DFT results

| Compound | Symmetry | Case | Theory | Result |
|---|---|---|---|---|
| ordered Sr₀.₅Ca₀.₅S | P4/mmm | +1.5% (001) biaxial strain | r2SCANh | calculated min. direct gap 3.495 eV |
| ordered Cd₀.₂₅Mg₀.₇₅O | Cmmm | - | HSE06 | calculated min. direct gap 4.095 eV |
| KNaAu2Se2 | Amm2 | - | HSE06 | calculated min. direct gap 2.877 eV; direction-averaged hole mass mh (harmonic mean) 0.806 m_0; GH 5.04 GPa; Young's modulus (Voigt–Reuss–Hill average) 12.96 GPa; Poisson's ratio (Hill) 0.286; longitudinal sound speed in the polycrystalline material 1.714 km/s |
| Mg1 Se3 Te1 Zn3 | Pmm2 | - | HSE06 | calculated min. direct gap 2.263 eV |